{"compound": "θ-Al2O3", "space_group": "C2/m", "system": "fluorine dopant on an oxygen site adjacent to a fluorine dopant on an oxygen site", "method": "r2SCAN meta-GGA", "metastable ε(2+/+) − E_v [eV]": 4.88, "metastable ε(+/0) − E_v [eV]": 4.11}